First-principles data

## YC<sub>6</sub> [No. 221]
PET-OMat-S (machine-learned potential) results
volume: 9.4 Å³ per atom

## Be8Se5S3 [I-4m2]
LDA results
remark: doubtful: it includes the strain energy of another functional's geometry
energy of mixing from BeSe and BeS in the F-43m structure: 11.85 meV/atom

## HT-LiCoO₂, -3% biaxial strain in (10-10), no Poisson relaxation
WC results
energy relative to the unstrained cell: 17.45 meV/atom
mean in-plane stress, positive in tension: -12.64 GPa

## Au<sub>4</sub>Mg<sub>2</sub>YGd [No. 123]
r2SCAN results
shear modulus: 12 GPa
Young's modulus: 35 GPa